Calculated properties

Crystal & Symmetry & Method & Result \\
\hline
Sc2InAlN4 & Pm & DFT-r2SCAN & volume of the conventional unit cell 108.4 Å³; number of formula units Z 1 \\
Ca2CdSnCl8 & P4mm & DFT (LDA) & cell volume V (Z = 1) 306.8 Å³ \\
Tl6NbAsSe8 & P-43m & optB86b-vdW & volume of the conventional unit cell 480.8 Å³; number of formula units Z 1 \\
Co2NiCu & I4/mmm & SCAN & unit cell volume (Z = 2) 85.94 Å³; volume per atom 10.74 Å³ \\
LiYTe2 & I41/amd & DFT-PBEsol & volume of the conventional unit cell (16 atoms) 443.0 Å³ \\
Ca2Ir3PdGa4 & P-4m2 & DFT-r2SCAN & unit-cell volume (Z = 1) 182.2 Å³ \\
Tb3Ni6Ga2 & Im-3m & DFT-r2SCAN & unit cell volume 690.8 Å³; number of atoms in the cell 44 \\
Ir2SnPb3 & Pn-3m & r²SCAN+SOC & conventional cell volume 282.5 Å³; number of atoms in the cell 12 \\